Calculated properties

Rb$_2$AgInI$_4$ in #10 | PET-MAD-S 1.6 (machine-learned potential) | unit cell volume (8 atoms) 335.1 Å³
wurtzite ZnSe in P63mc | LAK | unit cell volume (4 atoms) 95.05 Å³ | volume per atom 23.76 Å³
Y2ScPt6Pd3 in C2/m | r2SCAN+SOC | unit cell volume 400.3 Å³ | number of atoms in the cell 24 | volume per atom 16.68 Å³
RbCrSnO$_4$ in #6 | r2SCAN+U | unit cell volume 109.3 Å³ | number of atoms in the cell 7 | volume per atom 15.62 Å³
Zn$_4$CO in #4 | r2SCAN | unit cell volume (Z = 8) 673.9 Å³ | volume per atom 14.04 Å³
Au$_2$HgSnS$_3$Te in #8 | BEEF-vdW | unit cell volume 466.7 Å³ | number of formula units Z 2
CaPtMnSi$_2$ in #119 | r2SCAN+rVV10 | unit cell volume 170.7 Å³ | number of formula units Z 2
NbO8Ti2W in Pm | vdW-DF | unit cell volume (12 atoms) 138.6 Å³ | volume per atom 11.55 Å³